Computed values

HfPdAgIn [No. 216]; r2SCAN; density of states at the Fermi energy including spin-orbit interaction: 0.36 per eV per atom
PdZrTe₂ [No. 14]; r²SCAN+rVV10; density of states at the Fermi energy including spin-orbit interaction: 0.13 per eV per atom
SrMgPtGa₂ [No. 44]; r2SCAN; density of states at the Fermi energy including spin-orbit interaction: 0.54 per eV per atom
Pd₃PtGe [No. 12]; r2SCAN; density of states at the Fermi energy including spin-orbit interaction: 0.47 per eV per atom
TaCuSi [Imma]; r2SCAN; density of states at the Fermi energy including spin-orbit interaction: 0.10 per eV per atom; SOC-corrected cohesive energy: 5.75 eV per atom
VWAsP [No. 31]; r2SCAN; density of states at the Fermi energy including spin-orbit interaction: 0.43 per eV per atom
Am2BrF4 [R-3m]; r2SCAN; density of states at the Fermi energy including spin-orbit interaction: 1.19 per eV per atom
Ti3MoIr2 [Cmmm]; r2SCAN; density of states at the Fermi energy including spin-orbit interaction: 0.36 per eV per atom
Ni₃AuGa₂ [No. 123]; r2SCAN; density of states at the Fermi energy including spin-orbit interaction: 0.46 per eV per atom
NiZrTe2 [Cmce]; r²SCAN+rVV10; density of states at the Fermi energy including spin-orbit interaction: 0.18 per eV per atom
BiMgO₃ [No. 62]; r2SCAN; density of states at the Fermi energy including spin-orbit interaction: 0.24 per eV per atom
TiTaZn [No. 67]; r2SCAN; density of states at the Fermi energy including spin-orbit interaction: 0.87 per eV per atom; SOC-corrected cohesive energy: 4.60 eV per atom